Computed values

According to r2SCAN meta-GGA, Pd7AgGe2 (space group I4/mmm) has an average Bader volume of Pd of 17.1 Å^3, an average Bader volume of Ag of 15.6 Å^3 and an average Bader volume of Ge of 12.5 Å^3.
At the r²SCAN+U+rVV10 level, monoclinic BaMnBr5 (space group C2/c) shows an average Bader volume of Ba of 28.4 Å^3, an average Bader volume of Mn of 11.2 Å^3 and an average Bader volume of Br of 33.3 Å^3.
According to r²SCAN+rVV10, monoclinic NaTl2InI4 (space group P2/m) has an average Bader volume of Na of 10.9 Å^3, an average Bader volume of Tl of 33.7 Å^3, an average Bader volume of In of 30.9 Å^3 and an average Bader volume of I of 51.8 Å^3.
According to r2SCAN meta-GGA, cubic IrBe5 (space group F-43m) has an average Bader volume of Ir of 32.4 Å^3 and an average Bader volume of Be of 2.1 Å^3.